DFT results

We ran vdW-DF3-opt1 on Au1 La1 Pd1 Rh1 in Pmmm and found that its volume of the unit cell (4 atoms) is 74.16 Å³ and its volume per atom is 18.54 Å³. We ran DFT (r2SCAN) on Al2 C2 Mg3 in R-3m and found that its unit-cell volume (hexagonal axes) is 319.6 Å³, its number of formula units Z is 3 and its volume per atom is 15.22 Å³.